Simulation summary

hexagonal perovskite barium nickelate, nickel vacancy (V_Ni), growth conditions most conducive to defect formation; r2SCAN with HSE06 band edges; defect formation energy of the +1 charge state for EF at the valence band edge: 3.32 eV; defect formation energy of the 0 charge state for EF at the valence band edge: 4.78 eV; defect formation energy of the -1 charge state for EF at the valence band edge: 6.28 eV; defect formation energy of the -4 charge state for EF at the valence band edge: 12.11 eV
cesium aluminum antimonide Cs₃Al₂Sb₃ in No. 11, carbon-for-antimony substitution (C_Sb), Wyckoff site 2e at 0.32, 0.25, 0.46, growth conditions giving the lowest defect formation energy; r2SCAN+rVV10 with HSE06 band edges (remark: further charges may be stable); defect formation energy of the +3 charge state for EF at the valence band edge: 2.00 eV; defect formation energy of the +2 charge state for EF at the valence band edge: 1.60 eV; defect formation energy of the +1 charge state for EF at the valence band edge: 1.42 eV; defect formation energy of the -1 charge state for EF at the valence band edge: 2.33 eV
AgCuS in Pnma, Ag on Cu's site, in the growth that favours it most; r2SCAN with HSE06 band edges; defect formation energy of the 0 charge state for EF at the valence band edge: 0.24 eV; defect formation energy of the -2 charge state for EF at the valence band edge: 3.10 eV
ordered Ge₀.₃₁₂₅Si₀.₆₈₇₅ in No. 1, antimony-for-germanium substitution (Sb_Ge), lattice site 1a (0.49 0.43 0.69), growth environment most favourable for its incorporation; r2SCAN with HSE06 band edges (remark: further charges may be stable); defect formation energy of the +1 charge state for EF at the valence band edge: 0.16 eV; defect formation energy of the 0 charge state for EF at the valence band edge: 1.21 eV
Bi₂Se₂S in No. 62, lead-for-bismuth substitution (Pb_Bi), Wyckoff position 4c at (0.01, 0.25, 0.17), growth conditions giving the defect its lowest formation energy; r2SCAN+rVV10 with HSE06 band edges; defect formation energy of the +2 charge state for EF at the valence band edge: 0.39 eV; defect formation energy of the +1 charge state for EF at the valence band edge: 0.37 eV; defect formation energy of the 0 charge state for EF at the valence band edge: 0.92 eV; defect formation energy of the -1 charge state for EF at the valence band edge: 0.94 eV
nickel scandium oxide Ni₂Sc₂O₇ in No. 227, fluorine-for-oxygen substitution (F_O), 48f position, fractional coordinates 0.34, 0.12, 0.12, with the compound's decomposition products as reservoirs; r2SCAN with HSE06 band edges (remark: further charges may be stable); defect formation energy of the +1 charge state for EF at the valence band edge: -0.59 eV; defect formation energy of the 0 charge state for EF at the valence band edge: 1.04 eV; defect formation energy of the -1 charge state for EF at the valence band edge: 3.84 eV
spinel MgY₂S₄, nickel-for-magnesium substitution (Ni_Mg), growth conditions most conducive to defect formation; r2SCAN with HSE06 band edges; defect formation energy of the -2 charge state for EF at the valence band edge: 6.74 eV
hafnium disulfide in No. 194, nitrogen-for-sulfur substitution (N_S), growth conditions most conducive to defect formation; r2SCAN+rVV10 with HSE06 band edges (remark: further charges may be stable); defect formation energy of the +1 charge state for EF at the valence band edge: 2.17 eV; defect formation energy of the 0 charge state for EF at the valence band edge: 2.06 eV; defect formation energy of the -1 charge state for EF at the valence band edge: 2.17 eV
pyrochlore thulium titanate, manganese-for-titanium substitution (Mn_Ti), growth conditions most conducive to defect formation; r2SCAN with HSE06 band edges (remark: further charges may be stable); defect formation energy of the -2 charge state for EF at the valence band edge: 6.21 eV
YScO3 in Pnma, interstitial O, in the growth that favours it most; r2SCAN with HSE06 band edges; defect formation energy of the +1 charge state for EF at the valence band edge: 1.81 eV; defect formation energy of the 0 charge state for EF at the valence band edge: 2.51 eV; defect formation energy of the -1 charge state for EF at the valence band edge: 5.07 eV; defect formation energy of the -2 charge state for EF at the valence band edge: 7.33 eV
BiSb₃Te₆ in No. 166, lead-for-bismuth substitution (Pb_Bi), growth conditions most conducive to defect formation; r2SCAN+rVV10 with HSE06 band edges; defect formation energy of the 0 charge state for EF at the valence band edge: 0.14 eV; defect formation energy of the -1 charge state for EF at the valence band edge: 0.14 eV
TeSe3O in P1, N on O's site, site 1a at 0.33 0.8 0.02, in the growth that favours it most; r2SCAN+rVV10 with HSE06 band edges (remark: further charges may be stable); defect formation energy of the +1 charge state for EF at the valence band edge: 3.36 eV; defect formation energy of the 0 charge state for EF at the valence band edge: 2.84 eV; defect formation energy of the -1 charge state for EF at the valence band edge: 3.12 eV
InAsS3 in Pnma, Dy on In's site, in the growth that favours it most; r2SCAN+rVV10 with HSE06 band edges; defect formation energy of the +2 charge state for EF at the valence band edge: 0.12 eV; defect formation energy of the 0 charge state for EF at the valence band edge: 0.59 eV
Ag7TaS6 in Pc, Fe on Ta's site, in the growth that favours it most; r2SCAN with HSE06 band edges; defect formation energy of the +1 charge state for EF at the valence band edge: 0.71 eV; defect formation energy of the 0 charge state for EF at the valence band edge: 1.08 eV; defect formation energy of the -1 charge state for EF at the valence band edge: 1.72 eV; defect formation energy of the -2 charge state for EF at the valence band edge: 2.76 eV; defect formation energy of the -3 charge state for EF at the valence band edge: 5.32 eV
magnesium germanium arsenide in No. 122, aluminum-for-germanium substitution (Al_Ge), growth conditions most conducive to defect formation; r2SCAN with HSE06 band edges; defect formation energy of the +1 charge state for EF at the valence band edge: 1.47 eV; defect formation energy of the 0 charge state for EF at the valence band edge: 1.01 eV; defect formation energy of the -1 charge state for EF at the valence band edge: 1.04 eV
Sr2ScGaS5 in Cmc21, interstitial H, in the growth that favours it most; r2SCAN with HSE06 band edges; defect formation energy of the +1 charge state for EF at the valence band edge: -0.26 eV; defect formation energy of the -1 charge state for EF at the valence band edge: 4.27 eV